Task: estimate the DFT (PBEsol) result for Ta2Pd3Ru3Si4 [I4/mmm].
Answer: unit-cell volume 331.2 Å³, number of atoms in the cell 24 and volume per atom 13.80 Å³

Task: estimate the bond-order (force field) result for Cd6Te5Se [Cm, monoclinic].
Answer: volume of the conventional unit cell (Z = 2) 789.4 Å³